DFT results

Calculations on rhombohedral ScBi2S4 (space group R-3m) with rVV10 yield a cell volume V (hexagonal axes, Z = 3) of 513.2 Å³.
With r²SCAN+D3(BJ), we obtain for SiTe2 (space group Ibam) a cell volume V of 416.3 Å³ and a number of atoms in the cell of 12.
With r2SCAN meta-GGA, we obtain for cubic BaSiF6 (space group F-43m) a cell volume V (32 atoms) of 505.3 Å³.
With r²SCAN+rVV10, we obtain for tetragonal Y4ScAl5 (space group P4/mmm) a cell volume V of 223.5 Å³ and a number of atoms in the cell of 10.
With r²SCAN+rVV10, we obtain for hexagonal ScHSe (space group P-6m2) a cell volume V of 41.28 Å³ and a number of atoms in the cell of 3.
With HSE06 hybrid DFT, we obtain for LuVRu2 (space group Fm-3m) a cell volume V (Z = 4) of 249.6 Å³.
With r²SCAN+rVV10, we obtain for NbVO4F2 (space group P1) a cell volume V of 303.1 Å³ and a number of atoms in the cell of 24.
With r²SCAN+rVV10, we obtain for tetragonal KAgO (space group I4/mmm) a cell volume V of 514.1 Å³ and a number of atoms in the cell of 24.
Calculations on cubic GdAg3B (space group Pm-3m) with MACE-MPA-0 (machine-learned potential) yield a cell volume V (5 atoms) of 94.73 Å³ and a volume per atom of 18.95 Å³.
Calculations on B2 MgY with BLYP yield a cell volume V of 55.99 Å³ and a number of atoms in the cell of 2.
With r²SCAN+U, we obtain for triclinic V2Mo2O11 (space group P1) a cell volume V of 394.5 Å³ and a number of formula units Z of 2.
With r2SCAN meta-GGA, we obtain for rhombohedral ScZr7Ru (space group R3) a cell volume V (hexagonal axes) of 595.9 Å³ and a number of formula units Z of 3.